{"compound": "Sn2PtPdSr", "space_group": "P4/nmm, no. 129", "method": "DFT-r2SCAN", "states at Fermi level with spin-orbit coupling [per eV per atom]": 0.44}
{"compound": "ZnBe4Pt5", "space_group": "P4/mmm, no. 123", "method": "DFT-r2SCAN", "states at Fermi level with spin-orbit coupling [per eV per atom]": 0.15, "cohesive energy with spin-orbit coupling [eV/atom]": 4.97}
{"compound": "Zn7Au2Pd2", "space_group": "C2/m, no. 12", "method": "DFT-r2SCAN", "states at Fermi level with spin-orbit coupling [per eV per atom]": 0.26}
{"compound": "YSnOSe2", "space_group": "P4/nmm", "method": "r²SCAN+rVV10", "states at Fermi level with spin-orbit coupling [per eV per atom]": 0.12}
{"compound": "Sn3Pt12Zr", "space_group": "P4/mmm, no. 123", "method": "DFT-r2SCAN", "states at Fermi level with spin-orbit coupling [per eV per atom]": 0.30}
{"compound": "Mn3V2Ta", "space_group": "P4/mmm, no. 123", "method": "DFT-r2SCAN", "states at Fermi level with spin-orbit coupling [per eV per atom]": 0.42, "cohesive energy with spin-orbit coupling [eV/atom]": 4.57}
{"compound": "Au7Pd5Ca", "space_group": "Imm2, no. 44", "method": "DFT-r2SCAN", "states at Fermi level with spin-orbit coupling [per eV per atom]": 0.43}
{"compound": "Au4CoSc5", "space_group": "P4/mmm, no. 123", "method": "DFT-r2SCAN", "states at Fermi level with spin-orbit coupling [per eV per atom]": 0.59}
{"compound": "Ir9FeTa2", "space_group": "P4/mmm, no. 123", "method": "DFT-r2SCAN", "states at Fermi level with spin-orbit coupling [per eV per atom]": 0.58, "cohesive energy with spin-orbit coupling [eV/atom]": 6.95}
{"compound": "Nb5TaC6", "space_group": "C2/m, no. 12", "method": "DFT-r2SCAN", "states at Fermi level with spin-orbit coupling [per eV per atom]": 0.33, "cohesive energy with spin-orbit coupling [eV/atom]": 7.73}
{"compound": "ZnIr2Ta", "space_group": "I4/mmm, no. 139", "method": "DFT-r2SCAN", "states at Fermi level with spin-orbit coupling [per eV per atom]": 0.27, "cohesive energy with spin-orbit coupling [eV/atom]": 6.07}
{"compound": "NpMn2Tl2Se4", "space_group": "C2/m, no. 12", "method": "r²SCAN+rVV10", "states at Fermi level with spin-orbit coupling [per eV per atom]": 0.23}
{"compound": "Pd12Bi3Te", "space_group": "P4/mmm", "method": "DFT-r2SCAN", "states at Fermi level with spin-orbit coupling [per eV per atom]": 0.71}
{"compound": "AuSr2Ge2", "space_group": "C2/m, no. 12", "method": "DFT-r2SCAN", "states at Fermi level with spin-orbit coupling [per eV per atom]": 0.42}
{"compound": "BiRhY2", "space_group": "P2_1/m, no. 11", "method": "r²SCAN+rVV10", "states at Fermi level with spin-orbit coupling [per eV per atom]": 0.18}
{"compound": "GaFeU", "space_group": "P-62m, no. 189", "method": "DFT-r2SCAN", "states at Fermi level with spin-orbit coupling [per eV per atom]": 1.19}